DFT results

At the r2SCAN+rVV10 level, Ag3SbSe4 in Pmn21 shows a bulk modulus B of 34.5 GPa. According to r2SCAN+rVV10, ZrO2(001) (P42/nmc) on top of ZrGeO4(001) (I41/a) has an interface separation energy of 2.90 J m-2, a shortest interatomic distance across the interface of 2.15 Å and an interfacial dipole shift of 0.402 eV. According to GLLB-SC, trigonal H2Ca2O3 in No. 164 (under uniaxial strain of -0.8% in the [11-20] direction) has a conduction-band effective mass of 0.58 mₑ. At the r2SCAN level, ScAlN2 in R3m (+2% biaxial strain in the (0001) plane) shows a total energy per atom referenced to zero strain of 10.03 meV atom⁻¹ and an average in-plane normal stress (+ tensile, − compressive) of 6.386 GPa. At the r2SCAN level, rhombohedral NpHO in No. 166 shows an energy separation to the next valence band of the same spin of 0.00 eV. At the r2SCAN+U level, CoAl3O6 in R3 shows an elastic modulus c11 of 488 GPa, an elastic modulus c12 of 159 GPa, an elastic modulus c13 of 142 GPa, an elastic modulus c33 of 473 GPa, an elastic modulus c44 of 164 GPa and an elastic modulus c14 of 8.2 GPa. According to GW (G0W0 from r2SCAN), SrCu2SiSSe3 in P1 has a calculated minimum direct energy gap of 2.018 eV. At the HSE06+D3 level, IF3 in P-1 shows a mass per unit volume of 4.151 g/cm3, an average nearest-neighbor distance ⟨dNN⟩ of 1.929 Å, a lattice parameter a of 7.884 Å, a length of lattice vector b of 5.541 Å, a length of lattice vector c of 6.736 Å and a β angle of the conventional unit cell of 89.92 degrees. At the r2SCAN with HSE06 band edges level, the interface between crystalline AgPt and Al2O3, interfacial oxygen 7 nm⁻² (remark: a learned potential made the glass; doubtful) shows a hole Schottky barrier of 1.927 eV. According to r2SCAN with HSE06 band edges, the point defect P(Si) in monoclinic ordered TiPtSn0.5Si0.5 in No. 6 (Wyckoff position 1b at (0.12, 0.5, 0.88), most favourable chemical potential limit for the defect) (remark: further charges may be stable) has a defect formation enthalpy with the Fermi energy at midgap of 0.55 eV. At the r2SCAN level, tetragonal ordered Mg0.25Cd0.75Pd in No. 139 shows a total magnetic moment per atom of 0.00 Bohr magnetons per atom. According to r2SCAN+rVV10, triclinic C13H22N2O2 in No. 2 has an average QTAIM charge of C of 0.30 e, an average QTAIM charge of H of 0.06 e, an average QTAIM charge of O of -1.26 e and an average QTAIM charge of N of -1.32 e. According to r2SCAN + SOC, holes in CaLu2O4 in Cmcm has a thermopower at 900 K for a doping level of 1e+18 cm⁻³ of 785 μV K⁻¹, a thermopower at 900 K for a doping level of 1e+19 cm⁻³ of 587 μV K⁻¹, a thermopower at 900 K for a doping level of 1e+20 cm⁻³ of 389 μV K⁻¹ and a thermopower at 900 K for a doping level of 1e+21 cm⁻³ of 201 μV K⁻¹. At the HISS level, the (100) orthorhombic Cu2ZnAl2 surface in No. 59 (d_slab = 8.1 Å) shows a mean density of states in a window of roughly ±0.2 eV centred on EF of 0.283 states/eV per atom. According to r2SCAN+rVV10, monoclinic Rb2NaNpSe4 in No. 10 has a Na-site Vzz of -0.29 ×10²¹ V/m², an asymmetry parameter of the electric field gradient at Na of 0.81, an absolute value of eQV_zz/h at the sodium nucleus of 0.732 MHz and a highest pure quadrupole resonance frequency of sodium of 0.404 MHz. At the r2SCAN and r2SCAN+rVV10 level, SrLaSbTe in R3m (remark: signs depend on the cell's orientation) shows a purely electronic Pockels coefficient r33 of -0.76 pm/V, a purely electronic Pockels coefficient r13 of 0.35 pm/V, a purely electronic Pockels coefficient r51 of 0.41 pm/V and a purely electronic Pockels coefficient r22 of -1.04 pm/V. According to r2SCAN, rhombohedral ordered AlAs0.5Sb0.5 in No. 160 (under uniaxial strain of -1% in the [11-20] direction) has a calculated minimum direct energy gap of 0.852 eV. At the r2SCAN+rVV10 with HSE06 band edges level, the point defect Ba(K) in orthorhombic KCu2NbSe4 in No. 40 (optimal growth conditions for forming the defect) (remark: further charges may be stable) shows a formation energy at the VBM for charge state +1 of -0.60 eV. According to r2SCAN shifted to the HSE06 gap, orthorhombic Ga2GeS4 in No. 66 has a long-wavelength refractive index of 2.85, a high-frequency dielectric constant of 8.10, a real refractive index (589 nm) of 3.14, a birefringence in the long-wavelength limit of 0.056, a birefringence at a wavelength of 589 nm of 0.149 and a Vd of 7.3. At the HSE06 level, lithium niobite (LiNbO2) (+3% [1-100] uniaxial strain, lateral dimensions fixed) shows a conduction-band effective mass of 1.20 mₑ. At the r2SCAN level, Cu at infinite dilution in tetragonal ordered Zr0.5Ti0.5N in No. 123 (remark: it replaces Ti; with a chemical potential of -2.86 eV for the replaced atom) shows an E_sol relative to the pure solute element of 0.72 eV. At the r2SCAN+rVV10 level, monoclinic Y6C2I7 in No. 12 shows a C-site Vzz of -0.57 ×10²¹ V/m² and an asymmetry parameter of the electric field gradient at C of 0.48. At the PBEsol level, tetragonal ordered In0.8Al0.2P in No. 82 shows a frequency of the lowest Γ-point optical mode (negative values denote imaginary frequencies) of 75.14 1/cm. According to PBEsol+DMFT, rhombohedral CoPt2Cu2 in No. 160 has a calculated energy band gap of 0.00 eV. At the r2SCAN level, InBiSe2 in R3m shows a mass per unit volume of 6.605 g/cm3, an average nearest-neighbor distance ⟨dNN⟩ of 2.959 Å, a lattice parameter a of 4.190 Å, a length of lattice vector c of 23.89 Å and a mean distance d_avg of the 6 nearest atoms from the Se site of 3.149 Å. According to r2SCAN, tetragonal La2Sc2Si2C in No. 139 has an incompressibility of 75 GPa. At the GW (G0W0 from r2SCAN) level, Mg2TeS in I-42d shows a calculated energy band gap of 4.28 eV. At the PBEsol level, tetragonal Mo2NiSi2 in No. 127 shows a second-order elastic constant C33 of 294.8 GPa, a second-order elastic constant C44 of 134.7 GPa, a Poisson's ratio (Voigt–Reuss–Hill average) of 0.320, a polycrystalline longitudinal sound velocity of 6.856 km s⁻¹, a S-wave velocity of the polycrystalline material of 3.530 km s⁻¹ and a θD from the mean sound velocity of 498.9 K. At the r2SCAN with HSE06 band edges level, the point defect V(La) in monoclinic La(CN2)Cl in No. 11 shows a charge-state transition level (+1/−1) referenced to the VBM of 0.65 eV, a charge-state transition level (+1/−1) under the CBM of 4.01 eV, a charge-state transition level (−2/−3) referenced to the VBM of 1.76 eV and a charge-state transition level (−2/−3) under the CBM of 2.90 eV. According to r2SCAN, orthorhombic Mg2FeIrGe2 in No. 72 has a Mg-site Vzz of -1.71 ×10²¹ V/m², an asymmetry parameter of the electric field gradient at Mg of 0.03, an absolute value of eQV_zz/h at the magnesium nucleus of 8.24 MHz, a highest pure quadrupole resonance frequency of magnesium of 2.47 MHz, a Fe-site Vzz of -3.90 ×10²¹ V/m² and an asymmetry parameter of the electric field gradient at Fe of 0.37. At the PBEsol level, the point defect Ta(W) in tetragonal Ba2MnWO6 in No. 139 (substitution level 1/4) (remark: not the ground state) shows a net spin magnetization integrated over the cell of 19 Bohr magnetons and a maximum atom-resolved spin moment of 3.981 Bohr magnetons. According to PBEsol, Sc2Ru4BCSi2 in Amm2 has a frequency of the lowest Γ-point optical mode (negative values denote imaginary frequencies) of 55.02 1/cm.